First-principles data

## Cs3BaNi2F9 in P-3m1
r2SCAN+U results
distance to the next valence band of its spin: 0.00 eV

## gamma-Fe2WO6
r2SCAN+U results
distance to the next valence band of its spin: 0.00 eV

## monoclinic MnSc2CrO6 in P21/c, #14
r2SCAN+U results
distance to the next valence band of its spin: 0.25 eV

## monoclinic Na3Tl3OsO8 in C2/m, #12
r²SCAN results
distance to the next valence band of its spin: 0.07 eV